Computed values

Task: estimate the EAM (force field) result for TiW (P21/m).
Answer: unit cell volume (4 atoms) 67.71 Å³ and volume per atom 16.93 Å³